We ran PET-MAD-S 1.6+D3(BJ) (machine-learned potential) on In2AsPSe8 (P1, no. 1) and found that its conventional cell volume (Z = 1) is 337.5 Å³ and its volume per atom is 28.12 Å³.